Formula, Symmetry, System, Method, Remark, Result
mullite-type Al8O18B4, -, -, r2SCAN, -, "b-axis hole mass m_h,b 4.2 m₀"
tetragonal ordered Mg0.2Cd0.8S, I-4, -, r²SCAN+rVV10 and r²SCAN, -, Fröhlich α (electrons) 0.643; polaron binding energy E_pol (electron) 25 meV; conduction-band polaron mass 0.21 m₀; hole–LO-phonon Fröhlich coupling α_h 1.45; polaron binding energy E_p (holes) 56 meV; polaronic hole mass 1.3 m₀
monoclinic PdMgBi2O6, P21/c, at T = 300 K, r2SCAN, -, phonon thermal conductivity 3.4 W/(m K); lattice thermal conductivity κ_pure of isotopically pure material 3.4 W/(m K); lattice thermal conductivity at a grain size of 100 nm 2.4 W/(m K); thermal diffusivity α (lattice only) 1.3 mm²/s; heat capacity at constant volume (C_v) 2.70 MJ/(m³ K); specific-heat-weighted anharmonic phonon linewidth in percent of frequency 3.3
monoclinic WAlO4, C2/m, temperature: 300, r2SCAN, -, κ_L along c at 300 K (r2SCAN-BTE) 27.25 W/(m K)
orthorhombic BaSiN2, Cmce, Fe at the Si position, HSE06, -, trap level E_t − E_v (−2/−1) 2.81 eV; trap depth E_c − E_t (−2/−1) 1.32 eV
tetragonal CuIr, P4mm, -, r²SCAN+SOC, -, formation energy from the elements 0.1 eV/atom
tetragonal Al4CuIr3, P4/mmm, -, AM05, -, calculated band gap 0.0 eV
C9H20N4, Cmc21, -, r²SCAN+rVV10, -, E_hull 129 meV per atom; cohesive energy 4.22 eV/atom; theoretical density 1.20 g/cm3
"amorphous O-In-Ga-Zn (14.3 at.% In, 14.3 at.% Ga and 14.3 at.% Zn, balance O)", -, "Ta at the Ga position, ⟨…⟩ over sites", HSE06, this method missed its lab check; a learned potential made the glass; only 2 of 6 sites gave a value, "vertical charge transition level above the VBM, charge 0 to +1 1.49 eV; E_c − E_vert(0→+1) 1.25 eV"
hexagonal Sc2N, P63mc, -, PBEsol, -, formation energy from the elements -1.4 eV/atom
orthorhombic zinc hydroxyfluoride, Pnma, -, "derived from HSE06, and from the study of self-trapping (r²SCAN, with the carrier's self-interaction removed), with any spin-orbit correction", -, calculated band gap (including any spin-orbit correction) minus the self-trapped hole level depth 3.09 eV
cubic YLa3O6, Ia-3, N at the O position, r²SCAN with HSE06 band edges, -, zero-phonon energy for electron capture at a centre of charge 0 2.34 eV